- tetragonal AuBa₄LiC₂O₁₀ (space group I4̄2m): r2SCAN0 volume of the conventional unit cell 516.2 Å³, number of atoms in the cell 36
- cubic RuH₃ (space group Pm3̄m): DFT (r2SCAN) volume of the conventional unit cell 22.04 Å³, number of formula units Z 1